Sr6N3Br2Cl (space group P-3m1, trigonal)
functional: r2SCAN meta-GGA
energy above hull: 0.0 meV/atom
cohesive energy: 4.00 eV/atom
density: 4.39 g/cm³

Ca6As3P (space group P2_1/c, monoclinic)
functional: r2SCAN+rVV10
energy above hull: 55 meV/atom
cohesive energy: 3.92 eV/atom
density: 2.87 g/cm³

Ba2FePdO6 (space group Fm-3m, cubic)
functional: r2SCAN+U
energy above hull: 78 meV/atom
density: 6.84 g/cm³

Eu(CO3)F (space group C2)
functional: r2SCAN meta-GGA
energy above hull: 0.0 meV/atom
cohesive energy: 5.80 eV/atom
density: 5.54 g/cm³

Cs2AgErCl6 (space group Fm-3m, cubic)
functional: r2SCAN+rVV10
remark: 4f levels left out
energy above hull: 0.0 meV/atom
density: 4.23 g/cm³

La2FePtO6 (space group P-1, triclinic)
functional: r2SCAN+U
energy above hull: 82 meV/atom
density: 8.15 g/cm³
formation energy with spin-orbit coupling: -2.515 eV/atom

K5SbO5 (space group C2)
functional: r2SCAN meta-GGA
energy above hull: 57 meV/atom
cohesive energy: 3.48 eV/atom
density: 3.15 g/cm³
formation energy with spin-orbit coupling: -1.569 eV/atom

Li2In2Te3Se (space group C2, monoclinic)
functional: r2SCAN+rVV10
energy above hull: 5 meV/atom
cohesive energy: 3.16 eV/atom
density: 4.75 g/cm³
formation energy with spin-orbit coupling: -0.808 eV/atom

Ba6IrPt (space group R-3, rhombohedral)
functional: r2SCAN meta-GGA
energy above hull: 32 meV/atom
cohesive energy: 3.50 eV/atom
density: 5.15 g/cm³
formation energy with spin-orbit coupling: -0.340 eV/atom

CsThBS4 (space group P2_1/m, monoclinic)
functional: r2SCAN+rVV10
energy above hull: 0.0 meV/atom
cohesive energy: 5.27 eV/atom
density: 4.86 g/cm³
formation energy with spin-orbit coupling: -1.591 eV/atom

aluminum orthotantalate (AlTaO4) (space group C2/m, monoclinic)
functional: r2SCAN meta-GGA
energy above hull: 7 meV/atom
cohesive energy: 7.02 eV/atom
density: 6.41 g/cm³
formation energy with spin-orbit coupling: -3.199 eV/atom
lab value: AlTaO4 (alumotantite, Pbcn): density 7.47 g/cm³

C20H16N2O (space group P-1, triclinic)
functional: r2SCAN+rVV10
energy above hull: 170 meV/atom
cohesive energy: 5.29 eV/atom
density: 1.40 g/cm³